Compound & Symmetry & Functional & Lattice vibrational entropy at 298 K from r²SCAN+U harmonic phonons [J/(mol K)] & r2SCAN+U harmonic constant-volume heat capacity at 298 K [J/(mol K)] & Minimum phonon frequency over cell-doubling q-points calculated with r2SCAN+U (negative values indicate imaginary modes) [cm⁻¹] & High-to-low edge ratio of the lowest vibrational band gap in r2SCAN with a Hubbard U correction (1 if no gap exists) & r2SCAN+U maximum zone-center phonon frequency without the nonanalytic correction [cm⁻¹] & Lowest phonon frequency ω_min in r2SCAN+U (negative if imaginary, otherwise set to 0) [cm⁻¹] \\
\hline
TiCoPr₂O₆ & #14 & harmonic phonons (r2SCAN+U, with PBEsol+U's Born charges) & 209 & 200 & 64 & 1.1 & 697 & 0 \\